Computed values

Ca4As2O(001) [I4/mmm]/Y2SiO5(10-1) [C2/c] junction | r2SCAN+rVV10 | work of separation W_sep: 1.48 J m⁻² | shortest distance across the interface: 2.22 Å | dipole-induced potential shift at the interface: -0.30 eV
Nb4O5(100) [P4_2/nmc]/CrB(111) [Cmcm] junction | r2SCAN+rVV10 | work of separation W_sep: 3.64 J m⁻² | shortest distance across the interface: 1.97 Å | contact potential: -0.89 eV